DFT results

We ran r2SCAN meta-GGA on La3CuGeSe7 [P63] and found that its NLO coefficient d_powder is 14.6 pm/V, its max. d_SHG (all polarizations parallel) is 15.7 pm/V and its Miller's delta is 0.043 pm/V.